crystal  space group  functional  extinction coefficient κ of the film at a wavelength of 365 nm  index of refraction of the film at 365 nm
CuMn2O5  #15  r2SCAN+U with the gap of HSE06, with independent particles  0.62  3.31
PdCu5Ga2  #55  r2SCAN, with independent particles  2.22  1.55
Pb2Ti3O8  #12  r2SCAN+rVV10 with the gap of HSE06, with independent particles  0.01  2.73
SrCaCu(PO4)2  #2  r2SCAN+U with the gap of HSE06, with independent particles  0.00  1.75
Sc8MgRu12Sn3  #139  r2SCAN, with independent particles  2.43  3.70
MnIrO4  #109  r2SCAN with the gap of HSE06, with independent particles  1.83  2.40